We ran DFT (r2SCAN) on RaBaPt2P2 (P21) and found that its formation energy is -1.18 eV per atom.
When Ge4 S2 Se1 Te1 (Pm) is calculated with DFT (LDA), the hole mass (harmonic mean over directions) is 0.681 m_e.
When GaSb, doped with 10^20.54 cm⁻³ Be, grown at 700 °C with anion share 0.92 is calculated with VASP (PBEsol), the log10 of the holes per cm³ is 20.54.
We ran DFT (PBEsol) on Br1 I1 Na2 (P4/mmm) and found that its density is 3.525 g/cm³, its mean distance to the nearest neighbour is 3.094 Å, its mean distance from I to its 6 nearest neighbours is 3.099 Å and its mean distance from Br to its 6 nearest neighbours is 3.099 Å.
We ran rev-vdW-DF2 on H7 Sr2 Y1 (P3m1) and found that its volume is 12.9 Å³ per atom.
We ran DFT (LDA) on a substitutional germanium impurity at the thallium site in antiperovskite Y3TlC (Pm-3m) (1 in 8) (remark: doubtful) and found that its net spin moment of the cell is 0.000 μB and its largest spin moment on one atom is 0.000 μB.
We ran r²SCAN+rVV10 on Br3 K1 Mg1 (Cmcm) and found that its density is 3.66 g/cm³, its energy above competing phases is 14 meV/atom and its cohesive energy is 3.26 eV/atom.
We ran DFT (PBE) on Ag1 Fe2 O6 V1 (Fdd2) and found that its density is 3.68 g/cm³, its energy above competing phases is 7 meV/atom and its cohesive energy is 5.13 eV/atom.
We ran r²SCAN+rVV10 on Bi6 Br8 Mg3 Te2 (P-1) and found that its energy above competing phases is 57 meV/atom.
We ran DFT (r2SCAN) on I1 Mo1 S1 (P2_1/m) and found that its largest atomic moment is 0.85 μB, its magnetisation is 0.00 T and its lead of parallel spins over the best other order is -228 meV per magnetic atom.
We ran r²SCAN+rVV10 on Cs2CdI4 (cesium tetraiodocadmate) (Fd-3m) and found that its density is 3.94 g/cm³, its energy above competing phases is 102 meV/atom and its cohesive energy is 2.49 eV/atom.
We ran DFT (r2SCAN) on Cd2 Cl7 K3 (I4/mmm) (-2.25% biaxial strain in the (100) plane) (remark: doubtful) and found that its hole mass (harmonic mean over directions) is 1.732 m_e.